Calculated properties

(110) CaInAs surface in P4/nmm, 11.7 Å thick by r2SCAN+SOC -> electronic DOS in a window of about ±0.2 eV centered on the Fermi energy 0.242 states/eV per atom
amorphous H37B36Si27 at 2.069 g/cm³ by r2SCAN+rVV10 (remark: a learned potential made the glass) -> E 105.305 GPa, average coordination number 5.177, bond length averaged over all bonds 1.963 angstrom, formation energy 0.134 eV/atom, hydrostatic pressure 6.806 GPa
BaGa₂AlGe in Imm2 by r2SCAN meta-GGA -> enthalpy of formation -0.42 eV/atom
Ca₂Rh₃IrGe₄ in P4̄m2 by r2SCAN meta-GGA -> electronic density of states N(EF) with SO coupling 0.27 per eV per atom